{"compound": "RhNbO₄", "space_group": "Cmmm, no. 65", "method": "r²SCAN", "conventional cell volume (12 atoms) [Å³]": 133.7}
{"compound": "MgRh₂ZnGa₂", "space_group": "P3̄m1, no. 164", "method": "r2SCAN+SOC", "cell volume V [Å³]": 86.18, "number of formula units Z": 1, "volume per atom [Å³]": 14.36}